1. Tl2Pu2TiS6 (C2/m): r2SCAN+rVV10 mean electron mass 1.60 electron masses
2. full-Heusler Sr2AuBi: r2SCAN+rVV10 mean electron mass 0.15 electron masses
3. Cu3TaS3Te (R3m), -1% uniaxial strain along [1-100]: PBEsol (remark: doubtful) mean electron mass 1.15 electron masses
4. CdSb2F12 (P-1): r2SCAN+rVV10 mean electron mass 0.67 electron masses
5. Zn2NCl (I-42d): r2SCAN mean electron mass 0.25 electron masses
6. BaH2P2O6·2H2O (C2221): r2SCAN mean electron mass 0.96 electron masses
7. LaAuOS (Cmme): LDA+U+SOC mean electron mass 0.27 electron masses
8. montroydite (mercuric oxide): LDA mean electron mass 0.99 electron masses
9. cesium hexachlorotantalate (F-43m): LDA mean electron mass 1.16 electron masses
10. In3(PO4)2 (I-43d): r2SCAN mean electron mass 1.90 electron masses
11. BaSrB2Se5 (P1): PBEsol (remark: doubtful) mean electron mass 1.28 electron masses
12. Sr2CdPSb (Cmc21): TASK mean electron mass 0.25 electron masses
13. Pb5CdSe3Te3 (P3m1), -4.5% biaxial strain in the (11-20) plane, other dimensions held: HSE06 mean electron mass 0.18 electron masses
14. FeV6Sb3O24 (R3): r2SCAN+U mean electron mass 2.70 electron masses
15. Ba4AgSb3O12 (Im-3m): r2SCAN mean electron mass 0.27 electron masses
16. BeZn3S4 (P-43m): HSE06 mean electron mass 0.24 electron masses